Simulation summary

DFT (r2SCAN) predicts that Y₃ZrRh₄ (P4/mmm) has a unit cell volume (8 atoms) of 155.5 Å³.
PET-OMat-S (machine-learned potential) gives nickel monoboride (NiB) (Cmcm) a unit cell volume (Z = 4) of 64.20 Å³.
DFT (r2SCAN) predicts that BaPtF (R3̄m) has a unit cell volume (hexagonal axes) of 416.3 Å³, a number of atoms in the cell of 18 and a volume per atom of 23.13 Å³.
PET-OMat-S (machine-learned potential) gives Cr₂MoAu₁₂ (I4/m) a unit cell volume of 518.5 Å³ and a number of atoms in the cell of 30.
DFT (r2SCAN) gives Mn₂TiSi (Fm3̄m) a unit cell volume (16 atoms) of 190.1 Å³.
DFT-PBE predicts that La2O2Se (Pnma) has a unit cell volume of 409.8 Å³ and a number of atoms in the cell of 20.
DFT-PBEsol gives marcasite-type osmium diphosphide (Pnnm) a unit cell volume of 87.33 Å³, a number of atoms in the cell of 6 and a volume per atom of 14.55 Å³.
DFT-PBEsol predicts that W₅Re₂ (C2/m) has a unit cell volume of 215.5 Å³ and a number of formula units Z of 2.
DFT (r2SCAN) gives Zn4SSe3 (Pc) a unit cell volume (16 atoms) of 350.7 Å³.
DFT-PBEsol gives MoFe₂B₄ (Immm) a unit cell volume (Z = 2) of 113.1 Å³.
PET-OMat-S (machine-learned potential) predicts that LiYTe2 (P3m1) has a unit cell volume of 126.5 Å³, a number of formula units Z of 1 and a volume per atom of 31.63 Å³.
DFT (r2SCAN) predicts that CaYO₄ (Cm) has a unit cell volume of 161.5 Å³ and a number of formula units Z of 2.
PET-OMAD-S (machine-learned potential) predicts that Zr₄PdAu (I422) has a unit cell volume (Z = 2) of 240.2 Å³.
DFT (r2SCAN) predicts that Co₃Ga₂Ge₂ (Immm) has a unit cell volume (14 atoms) of 181.9 Å³ and a volume per atom of 12.99 Å³.
SevenNet-0 (machine-learned potential) predicts that AuPF₆ (Fm3̄m) has a unit cell volume (32 atoms) of 589.6 Å³.
DFT (r2SCAN) gives KInCl₄ (Cmcm) a unit cell volume (24 atoms) of 801.4 Å³.
DFT-PBEsol gives ScInO₃ (C2/m) a unit cell volume (20 atoms) of 250.8 Å³ and a volume per atom of 12.54 Å³.
r²SCAN+U predicts that IrV2O5 (P1) has a unit cell volume of 170.1 Å³ and a number of atoms in the cell of 16.
DFT-PBEsol gives KNaPH (P3m1) a unit cell volume (4 atoms) of 89.26 Å³.
AM05 gives scandium tantalate (ScTaO₄) (Cmmm) a unit cell volume of 141.6 Å³ and a number of atoms in the cell of 12.
DFT (r2SCAN) gives NpAlB4 (Pbam) a unit cell volume of 247.2 Å³ and a number of atoms in the cell of 24.
PBEsol+D3 gives Sb4SiSe8 (F-43m) a unit cell volume (52 atoms) of 1431 Å³.
optB88-vdW gives hexagonal tungsten disilicide a unit cell volume (Z = 3) of 123.8 Å³.
r²SCAN+rVV10 gives La₃AlCl₃ (Pm3̄m) a unit cell volume (Z = 1) of 214.1 Å³.
MACE-MPA-0 (machine-learned potential) predicts that Ag₂HgO₄ (I4₁/a) has a unit cell volume of 380.4 Å³, a number of atoms in the cell of 28 and a volume per atom of 13.59 Å³.
PET-OMat-S (machine-learned potential) predicts that GdCuSb (P63/mmc) has a unit cell volume (Z = 2) of 135.9 Å³.
DFT (r2SCAN) gives YPb2 (Cmcm) a unit cell volume of 342.1 Å³ and a number of atoms in the cell of 12.
WC predicts that MgAgAs-type LuAuSn has a unit cell volume (12 atoms) of 283.3 Å³ and a volume per atom of 23.61 Å³.
BEEF-vdW predicts that RuCuAl₄ (C2/m) has a unit cell volume of 171.1 Å³ and a number of atoms in the cell of 12.
DFT (r2SCAN) predicts that silver tantalate (AgTaO₃) (R3̄c) has a unit cell volume (hexagonal axes) of 363.4 Å³ and a number of atoms in the cell of 30.
DFT (r2SCAN) gives Ti2Cu3 (I4/mmm) a unit cell volume (10 atoms) of 136.4 Å³.
vdW-DF-cx predicts that tetragonal yttrium fluorosulfide has a unit cell volume of 95.25 Å³, a number of formula units Z of 2 and a volume per atom of 15.88 Å³.